Calculated properties

At the DFT-r2SCAN level, ReB2-type RuB2 in P63/mmc shows a ρλ figure of merit along the worst transport axis of 33.6 ×10⁻¹⁶ Ω m².

According to DFT-r2SCAN, In5Ga2Sn5 in C2/m has a ρλ figure of merit along the worst transport axis of 12.6 ×10⁻¹⁶ Ω m².